First-principles data

compound & symmetry & method & remark & result \\
\hline
tetragonal Cs₂Rb₂Na₄Se₃S & #107 & MACE-MPA-0 (machine-learned potential) & - & conventional cell volume 777.3 Å³; number of formula units Z 2; volume per atom 32.39 Å³ \\
monoclinic La(OH)₃·5H₂O & #8 & r²SCAN+rVV10 & - & volume of the unit cell (Z = 2) 419.3 Å³ \\
Na2HgBi & Cmcm & HISS & - & unit cell volume 463.4 Å³; number of formula units Z 4; volume per atom 28.96 Å³ \\
tetragonal CdMg₄O₅ & #119 & PBEsol & - & volume of the unit cell 254.2 Å³; number of formula units Z 2 \\
monoclinic W₂CoIr₃ & #11 & r2SCAN & - & unit-cell volume 169.2 Å³; number of atoms in the cell 12 \\
monoclinic NbWTi₄Si₂C₈ & #6 & PET-OMat-S (machine-learned potential) & - & volume of the conventional unit cell 202.4 Å³; number of formula units Z 1; volume per atom 12.65 Å³ \\
tetragonal YbCu₂Si₂ & #139 & r2SCAN & - & conventional cell volume (10 atoms) 155.0 Å³ \\
tetragonal Sc₅ZrCo₄ & #123 & r2SCAN & - & cell volume V (Z = 1) 172.0 Å³; volume per atom 17.20 Å³ \\
trigonal AgAl₂NbCo₈ & #156 & PET-OMat-S (machine-learned potential) & - & unit-cell volume 149.3 Å³; number of formula units Z 1 \\
rhombohedral Zr₃TaNb₈ & #160 & PBEsol & - & volume of the unit cell (hexagonal axes) 689.6 Å³; number of formula units Z 3; volume per atom 19.16 Å³ \\
Hf3Zr2Hg2C2N2 & R-3m & r2SCAN & - & unit cell volume (hexagonal axes) 492.0 Å³; number of formula units Z 3 \\
alpha-strontium disilicide & - & PBEsol & - & volume of the conventional unit cell (Z = 4) 273.7 Å³ \\
Zn2Ga5Al4 & P-1 & r2SCAN & - & cell volume 179.6 Å³; number of atoms in the cell 11 \\
rhombohedral SnSi₇ & #146 & RPBE & - & cell volume (hexagonal axes, 24 atoms) 488.8 Å³; volume per atom 20.37 Å³ \\
trigonal Mo₂Nb₂CN₃ & #156 & MACE-MPA-0 (machine-learned potential) & - & unit-cell volume 85.29 Å³; number of formula units Z 1 \\
Cu2InGaS4 & I-42m & r2SCAN & - & unit cell volume 317.1 Å³; number of formula units Z 2; volume per atom 19.82 Å³ \\
WMo3S6Se2 & Imm2 & r²SCAN+D3(BJ) & - & conventional cell volume 445.3 Å³; number of atoms in the cell 24; volume per atom 18.55 Å³ \\
orthorhombic La₂YMg₂ & #65 & r2SCAN & - & unit cell volume 307.5 Å³; number of atoms in the cell 10 \\
rhombohedral Rh₂Cu₃ & #166 & PET-OMat-S (machine-learned potential) & - & unit-cell volume (hexagonal axes, 15 atoms) 194.1 Å³ \\
orthorhombic CsCu₂I₃ & #63 & RPBE & - & volume of the unit cell 1029 Å³; number of formula units Z 4 \\
tetragonal CsRbWO₄ & #82 & r2SCAN & - & cell volume V (14 atoms) 434.5 Å³; volume per atom 31.04 Å³ \\
monoclinic Ba₄TeSI₂ & #10 & r²SCAN+SOC & - & unit-cell volume (8 atoms) 324.5 Å³ \\
trigonal BaZrWO₆ & #149 & PBEsol & - & conventional cell volume (9 atoms) 140.7 Å³; volume per atom 15.63 Å³ \\
monoclinic GaB₂As₃ & #8 & PBEsol & doubtful: it relaxed to a cell whose proportions differ from the given one's by over 8% & unit-cell volume (12 atoms) 194.8 Å³ \\